Crystal	Space group	Case	Functional	Remark	ΔE_f [eV]
tetragonal Fe2ZnAl	P4/mmm, no. 123	neutral Zn on the Al site (ZnAl), 32-site supercell, all Δμ = 0 relative to the elemental phases	r2SCAN+rVV10	doubtful: it includes the strain energy of another functional's geometry	0.36
Ba2BiTaO6	R-3	neutral O vacancy, 40-atom cell, from the pure elements	r²SCAN	doubtful	4.45
Ca2MnPt4Ga3	P-4m2	neutral N interstitial, 30-atom cell, from the pure elements	GGA-PBEsol	-	0.37
trigonal TiSn3S6Se2	P-3m1, no. 164	neutral missing Se atom (VSe), 36-site supercell, all Δμ = 0 relative to the elemental phases	r2SCAN+D3(BJ)	doubtful: it includes the strain energy of another functional's geometry	1.61
Cd5Se4Te	I-4	neutral Cd vacancy (next to 4 Se), 30-atom cell, from the pure elements	GGA-PBEsol	-	3.23
rhombohedral alite (Ca3SiO5)	-	neutral missing Si atom (VSi), 3a position, fractional coordinates 0, 0, 0.44, silicon-rich environment	r²SCAN	Another defect let the crystal relax to a form that is 6 meV per atom lower, so the crystal is unstable at 0 K, and these numbers are for the undistorted form	13.01
cubic CuAlCr4Te8	F-43m, no. 216	neutral missing Te atom (VTe), lattice site 16e, (x, y, z) = (0.87, 0.87, 0.87), at the Te-rich chemical potential	r2SCAN+rVV10	-	2.68
MnPt3O6	Cmmm	neutral O vacancy (4-fold site), 30-atom cell, from the pure elements	r²SCAN	not the ground state	2.86
monoclinic Mn2SnS6	C2/m, no. 12	neutral interstitial Mn (Mn_{i}), 27-site supercell, all Δμ = 0 relative to the elemental phases	rVV10	-	-0.82
Heusler LaCu2In	-	neutral missing Cu atom (VCu), Cu-rich	r²SCAN	-	-0.05
monoclinic Mg2Cd2S3Se	Cm, no. 8	neutral missing Mg atom (VMg) (next to 3 S and 1 Se), 32-site supercell, all Δμ = 0 relative to the elemental phases	HSE	doubtful: it includes the strain energy of another functional's geometry	5.92
CdZn3Sn2O8	R-3m	neutral Zn vacancy, 28-atom cell, from the pure elements	r2SCAN+D3(BJ)	-	6.54